Calculated properties

SevenNet-0 (machine-learned potential) gives tetragonal CdNb₂Se₆ (space group P4₂/mnm, tetragonal) a cell volume V (18 atoms) of 471.1 Å³.

MS2 predicts that hexagonal CaRu₂Ga₃ (space group P6/mmm, hexagonal) has a cell volume V (Z = 1) of 103.5 Å³.

r²SCAN gives tetragonal Mn₃Pd (space group P4/mmm, tetragonal) a conventional cell volume of 59.00 Å³ and a number of atoms in the cell of 4.

GGA-PBE gives KYZr2O6 (space group Amm2) a unit-cell volume (Z = 2) of 288.4 Å³.

LDA predicts that orthorhombic ZnCd₂S₃ (space group Cmc2₁, orthorhombic) has a cell volume of 535.9 Å³, a number of atoms in the cell of 24 and a volume per atom of 22.33 Å³.

SCAN gives tetragonal TiGa (space group P4/nmm, tetragonal) a conventional cell volume of 64.23 Å³ and a number of atoms in the cell of 4.

LDA+U predicts that LiVO3 (space group R-3) has a unit cell volume (hexagonal axes, Z = 6) of 279.5 Å³.

HISS gives trigonal Cd₅SnS₄Te₂ (space group P3m1, trigonal) a conventional cell volume (Z = 1) of 354.0 Å³ and a volume per atom of 29.50 Å³.